We ran DFT-r2SCAN on Cr3RhAs4 (P2/m) and found that its formation energy relative to the convex hull is 44 meV per atom, its cohesive energy per atom is 3.82 eV per atom, its DOS at EF is 0.40 per eV per atom, its unrenormalised electronic heat capacity coefficient is 7.44 mJ/(mol K²) and its ρ is 6.98 g/cm³.
When HfZrIn2 (P4/mmm) is calculated with DFT-r2SCAN, the formation energy relative to the convex hull is 4 meV per atom, the cohesive energy per atom is 4.56 eV per atom, the DOS at EF is 0.57 per eV per atom, the unrenormalised electronic heat capacity coefficient is 5.32 mJ/(mol K²), the ρ is 9.58 g/cm³ and the E_form (SOC) is -0.349 eV per atom.
We ran DFT-r2SCAN on orthorhombic AuGa (Pnma) and found that its formation energy relative to the convex hull is 0.0 meV per atom, its cohesive energy per atom is 3.35 eV per atom, its DOS at EF is 0.24 per eV per atom, its unrenormalised electronic heat capacity coefficient is 1.14 mJ/(mol K²), its ρ is 12.48 g/cm³ and its E_form (SOC) is -0.237 eV per atom.
When tetragonal CaRuPtGe2 (I-4m2) is calculated with DFT-r2SCAN, the formation energy relative to the convex hull is 0.0 meV per atom, the cohesive energy per atom is 5.10 eV per atom, the DOS at EF is 0.28 per eV per atom, the unrenormalised electronic heat capacity coefficient is 3.35 mJ/(mol K²), the ρ is 8.81 g/cm³ and the E_form (SOC) is -0.726 eV per atom.